DFT results

r²SCAN, harmonic predicts that BaS3 in P-421m (element: Ba) has a softest optical mode frequency at the Γ point (r2SCAN, negative for an unstable mode) of 69 cm-1, a highest optical phonon frequency at the Gamma point calculated with r2SCAN without LO/TO splitting of 467 cm-1, a lowest r2SCAN vibrational frequency among modes that double the unit cell (negative for an imaginary mode) of 38 cm-1, a frequency of the most unstable phonon mode from r2SCAN (negative, or 0 if all modes are stable) of 0 cm-1, an upper limit of the r2SCAN phonon spectrum of 473 cm-1 and a first moment of the normalized r2SCAN phonon density of states of 189 cm-1.
r²SCAN+rVV10, harmonic predicts that Ca4N5Sc3 in R-3m has a softest optical mode frequency at the Γ point (r2SCAN, negative for an unstable mode) of 13 cm-1, a highest optical phonon frequency at the Gamma point calculated with r2SCAN without LO/TO splitting of 608 cm-1, a lowest r2SCAN vibrational frequency among modes that double the unit cell (negative for an imaginary mode) of 8 cm-1, a frequency of the most unstable phonon mode from r2SCAN (negative, or 0 if all modes are stable) of 0 cm-1, an upper limit of the r2SCAN phonon spectrum of 608 cm-1 and a first moment of the normalized r2SCAN phonon density of states of 313 cm-1.
r²SCAN, harmonic gives CaLa2O6Sn in R-3 a softest optical mode frequency at the Γ point (r2SCAN, negative for an unstable mode) of 90 cm-1, a highest optical phonon frequency at the Gamma point calculated with r2SCAN without LO/TO splitting of 649 cm-1, a lowest r2SCAN vibrational frequency among modes that double the unit cell (negative for an imaginary mode) of 46 cm-1, a frequency of the most unstable phonon mode from r2SCAN (negative, or 0 if all modes are stable) of 0 cm-1, an upper limit of the r2SCAN phonon spectrum of 659 cm-1 and a first moment of the normalized r2SCAN phonon density of states of 298 cm-1.